First-principles data

monoclinic Li4CoFe3(PO4)4 [No. 6] by r²SCAN+U → formation energy relative to the convex hull 1 meV per atom, theoretical density 3.64 g cm⁻³
cubic TiCrTc2 [No. 225] by PBEsol → net spin moment 0.00 μB per atom
YCrCoSi2 [P4/nmm], (102) surface by r2SCAN → workfunction 4.32 eV
cubic MgZn3S4 [No. 215] by r²SCAN+rVV10 → maximum acousto-optical figure of merit n⁶p²/(ρv³) for longitudinal sound waves 0.98 10⁻¹⁵ s³/kg, largest Brillouin scattering figure of merit n⁷p²/ρv 49.0 10⁻⁹ m² s/kg, orientation-averaged dn/dp 0.83 10⁻³ per GPa, maximum stress-optic coefficient 16.91 per TPa
monoclinic La2OSe2 [No. 14] by r2SCAN → 44 component of the elastic stiffness tensor in Voigt notation 36.6 GPa, 55 component of the elastic stiffness tensor in Voigt notation 28.2 GPa, 66 component of the elastic stiffness tensor in Voigt notation 41.6 GPa, 15 component of the elastic stiffness tensor in Voigt notation -7.0 GPa, 25 component of the elastic stiffness tensor in Voigt notation -2.7 GPa, 35 component of the elastic stiffness tensor in Voigt notation -5.2 GPa
orthorhombic TlFeBr4 [No. 52] by r²SCAN+U+rVV10 → AFM ordering temperature (T_N) 18 K, mean-field estimate of the ordering temperature 26 K, paramagnetic Curie–Weiss temperature -48 K, magnon bandwidth 3.8 meV
Pnma Ni2Ge(001) on R-3m YOF(0001) by r²SCAN+rVV10 with HSE06 band edges (remark: this method failed a lab check: a barrier's change between two metals on one substrate) → Schottky barrier height for electrons 3.05 eV, Schottky barrier height for holes 3.61 eV
orthorhombic Zn7O2(AsO6)(AsO4) [No. 74] by r²SCAN shifted to the HSE06 gap → calculated absorption threshold measured from the band-gap energy 1.41 eV, photon energy at which the direct absorption coefficient reaches 10 μm⁻¹ 4.96 eV, direct absorption coefficient at 589 nm 0.00 per μm, η_max of an ideal 0.5 μm thick solar cell (direct transitions only) 0.2 %
monoclinic Ag2Au3Zn4 [No. 12] by r2SCAN → reflectance at a wavelength of 450 nm 56 %, reflectance at a wavelength of 550 nm 69 %, reflectance at a wavelength of 633 nm 88 %, reflectance at a wavelength of 650 nm 90 %
CClN [Pmmn], at 6 GPa by rVV10 → lowest zone-center optical phonon frequency (negative if imaginary) 111.7 1/cm
monoclinic CsBiBeS3 [No. 11] by r²SCAN+rVV10 → cell volume per atom 28.0 Å^3/atom
Al5NP4 [I-4] by r2SCAN → calculated E_g^dir 1.885 eV
orthorhombic CaGa [No. 63] by r2SCAN → electric field gradient V_zz at Ca 0.99 ×10²¹ V/m², η_Q(Ca) 0.25, magnitude of the Ca quadrupole coupling constant 0.976 MHz, highest Ca NQR frequency 0.208 MHz, electric field gradient V_zz at Ga 6.55 ×10²¹ V/m², η_Q(Ga) 0.06
rhombohedral Mg2IrZn3 [No. 166] by r2SCAN → interband part of Im ε(ω) at a photon energy of 0.5 eV 41, interband part of Im ε(ω) at a photon energy of 0.75 eV 29, interband part of Im ε(ω) at a photon energy of 1 eV 24, interband part of Im ε(ω) at a photon energy of 1.25 eV 23, interband part of Im ε(ω) at a photon energy of 1.5 eV 23, interband part of Im ε(ω) at a photon energy of 2 eV 19
hexagonal Zr3NiPtAuAl3 [No. 174] by r2SCAN → bulk modulus B 152 GPa
rhombohedral CuCrSe2 [No. 160], double counting: following, bands: r2scan, kelvin: 600, wavelength: 633 by r²SCAN+DMFT at 600 K with no U on the anions, paramagnetic, at long wavelengths → long-wavelength refractive index from DMFT 3.78